Simulation summary

r²SCAN predicts that CeTh₂O₆ in I4/mmm, tetragonal has a volume of the unit cell (Z = 2) of 256.5 Å³. WC predicts that TaNbS8 in P422 has a volume of the unit cell (10 atoms) of 183.1 Å³ and a volume per atom of 18.31 Å³. r²SCAN gives K2CaTiSe4 in P2/m a volume of the unit cell (8 atoms) of 215.0 Å³. r²SCAN+rVV10 predicts that Pb₃O₂(CO₃) in Cmc2₁, orthorhombic has a volume of the unit cell (Z = 4) of 579.6 Å³ and a volume per atom of 16.10 Å³. PET-OMat-S+D3(BJ) (machine-learned potential) gives InTaC₂ in P6₃mc, hexagonal a volume of the unit cell of 122.2 Å³ and a number of formula units Z of 2. MACE-MPA-0 (machine-learned potential) predicts that YScPd in Pnma, orthorhombic has a volume of the unit cell of 278.8 Å³, a number of formula units Z of 4 and a volume per atom of 23.23 Å³. rev-vdW-DF2 predicts that ZrSnSe₄ in Imm2, orthorhombic has a volume of the unit cell of 314.9 Å³ and a number of formula units Z of 2. r²SCAN+SOC gives MgAg3ZnGa in P21/m a volume of the unit cell (Z = 2) of 203.8 Å³.